DFT results

According to r²SCAN+rVV10 with HSE06 band edges, F on the S site in 3R-tungsten disulfide (site 3a at 0 0 0.42) has an emission bandwidth at 300 K for electron capture by a center of charge +1 of 0.33 eV.

According to HISS, TiMoSSe3 [P3m1] (remark: doubtful) has a calculated E<sub>gap</sub> of 0.29 eV.

According to r²SCAN+U and HSE06, orthorhombic Ca<sub>2</sub>MoO<sub>4</sub> [Pbca] has a highest polar LO phonon frequency of 720 cm-1.

At the r²SCAN+rVV10 level, Na3Ag3Bi2 [R-3m] shows a cell volume per atom of 26.0 Å³ per atom.

According to r²SCAN+rVV10, hexagonal BaCdOSe [P6<sub>3</sub>mc] has an energy above the convex hull of 0.0 meV per atom, a cohesive energy of 4.17 eV/atom and a density of 5.73 g/cc.

At the r²SCAN+rVV10 level, orthorhombic Al<sub>2</sub>BaTe<sub>4</sub> [Cccm] shows a K<sub>0</sub> of 26 GPa.

At the r2SCAN level, BaSr2MoN4 [Pmn21] (remark: signs depend on the cell's orientation) shows a SHG coefficient d<sub>33</sub> of -14.0 pm/V, a SHG coefficient d<sub>32</sub> of 9.06 pm/V and a SHG coefficient d<sub>31</sub> of 8.48 pm/V.

According to rev-vdW-DF2, monoclinic InS<sub>2</sub>Sb<sub>3</sub>Te<sub>4</sub> [Pm] (+2% biaxial strain in the (001) plane, other dimensions held) has an E(ε) − E(0) of 6.081 meV per atom and a direction-averaged in-plane stress σ<sub>ip</sub> (positive for tension) of 1.588 GPa.

At the r2SCAN level, V4SnC2S [P-6m2] shows a ρλ figure of merit along the worst transport axis of 92.5 ×10⁻¹⁶ Ω m².

According to r2SCAN, Y2Cu7 [R-3m] has a spectral reflectance R(λ) at 450 nm of 52 %, a spectral reflectance R(λ) at 550 nm of 61 %, a spectral reflectance R(λ) at 633 nm of 68 % and a spectral reflectance R(λ) at 650 nm of 69 %.

At the r2SCAN level, Ta2NbZn [P21/m] shows a Ta 5d PDOS at E<sub>F</sub> (states/eV/Ta atom) of 0.88, a Nb 4d PDOS at E<sub>F</sub> (states/eV/Nb atom) of 1.03 and a Zn 3d PDOS at E<sub>F</sub> (states/eV/Zn atom) of 0.023.

According to r²SCAN+rVV10, rhombohedral HITeTi [R3m] has an effective mass of electrons of 1.00 m₀.

According to r2SCAN, triclinic AlCu<sub>2</sub>InS<sub>3</sub>Se [P1] (remark: signs depend on the cell's orientation) has a piezoelectric stress constant (e<sub>31</sub>) of 0.01 C m⁻², a piezoelectric stress constant (e<sub>32</sub>) of 0.00 C m⁻², a piezoelectric stress constant (e<sub>33</sub>) of 0.00 C m⁻², a piezoelectric stress constant (e<sub>34</sub>) of 0.00 C m⁻², a piezoelectric stress constant (e<sub>35</sub>) of -0.01 C m⁻² and a piezoelectric stress constant (e<sub>36</sub>) of 0.21 C m⁻².

According to rVV10, trigonal SeSnTe [P-3m1] (-3% biaxial strain in the (0001) plane) has a lowest ω<sub>opt</sub>(Γ) (< 0 if imaginary) of 25.31 cm-1.

According to r2SCAN, hexagonal Ga<sub>3</sub>Pd<sub>2</sub>Sr [P6/mmm] has a spectral extent of optical hyperbolicity of 0.00 eV and an average interband ε₂ between 800 and 2500 nm of 32.

At the r2SCAN level, orthorhombic H<sub>4</sub>PdSr<sub>2</sub> [Pnma] shows an energy separation ΔE to the next valence band of 0.08 eV.

At the r2SCAN level, cubic Cr<sub>4</sub>NiS<sub>8</sub>Zn [F-43m] (remark: without LO-TO splitting) shows a highest optical phonon frequency at Γ of 390 cm-1.

According to r²SCAN + SOC, LiRuCl2F4 [P-421m] has a local orbital moment on Cl for spin quantisation along the c axis of 0.006 μ_B.

At the r²SCAN+rVV10 level, CoGaTaS5 [P3m1] shows a formation enthalpy of -0.73 eV/atom.

According to r2SCAN, CoAl12 [Im-3] has a spectral reflectance R(λ) at 450 nm of 78 %, a spectral reflectance R(λ) at 550 nm of 78 %, a spectral reflectance R(λ) at 633 nm of 78 % and a spectral reflectance R(λ) at 650 nm of 78 %.

At the r²SCAN+rVV10 level, tetragonal Ag<sub>4</sub>Se<sub>4</sub>Zr [I-42m] shows a G of 11.2 GPa, an E of 31.2 GPa, a Poisson's ratio ν of 0.39, a density of 6.06 g/cc, an incompressibility K of 48.7 GPa and a universal anisotropy index (5G_V/G<sub>R</sub> + K<sub>V</sub>/K<sub>R</sub> − 6) of 1.7.

According to r²SCAN+rVV10 with HSE06 band edges, a Si-on-As antisite in cubic As<sub>4</sub>Se<sub>8</sub>Si [F-43m] (in the growth that favours it most) has an E<sub>form</sub> (E<sub>F</sub> at midgap) of 1.20 eV.

At the r²SCAN+U level, K3UNb2O9 [P-3m1] shows an absolute local spin moment on U including SOC of 0.83 μ_B and a total spin magnetization with SOC of 0.94 μB per formula unit.

At the r²SCAN+U level, a randomly mixed alloy of BaCr<sub>0.5</sub>Co<sub>0.5</sub>P<sub>2</sub>O<sub>7</sub> [P-1] shows a site-averaged size of the atomic-sphere spin moment on cobalt of 2.60 μ_B and a site-averaged size of the atomic-sphere spin moment on chromium of 3.12 μ_B.